Calculated properties

HSE06 hybrid DFT run on PdSn6 (P4/mmm) finished: volume of the conventional unit cell = 177.7 Å³, number of formula units Z = 1
DFT (PBE) run on WTa (Cmmm) finished: volume of the unit cell = 68.08 Å³, number of formula units Z = 2, volume per atom = 17.02 Å³
PBEsol+SOC run on rock-salt YTe (Fm-3m) finished: unit cell volume (8 atoms) = 224.7 Å³
r2SCAN meta-GGA run on HfFeSn (P-62m) finished: volume of the unit cell (9 atoms) = 159.4 Å³
HSE06 hybrid DFT run on LaYS3 (Ibca) finished: unit cell volume (80 atoms) = 2229 Å³
PET-OMAD-S (machine-learned potential) run on MnNb (Pm-3m) finished: unit cell volume = 27.65 Å³, number of formula units Z = 1, volume per atom = 13.83 Å³
r2SCAN meta-GGA run on Na2CrO3 (Cmc21) finished: unit cell volume (Z = 4) = 326.4 Å³
r2SCAN meta-GGA run on Sr2PdZnGa2 (Ibam) finished: volume of the conventional unit cell (24 atoms) = 586.8 Å³